Hf₂CrN (hafnium chromium nitride) [Immm]; HSE06 (remark: doubtful: it relaxed to a cell whose proportions differ from the given one's by over 8%); lowest optical phonon at the zone centre (negative if imaginary) 122.6 cm⁻¹
Sr₂Ca₂Mg₂AsP₃ [Cm], sheared by +0.75% between the [001] and [010] axes; PBEsol; lowest optical phonon at the zone centre (negative if imaginary) 81.84 cm⁻¹